DFT results

compound	symmetry	method	avg. distance from Y to its 13 NNs [Å]
TbYAl₈	Imm2	DFT-PBEsol	3.085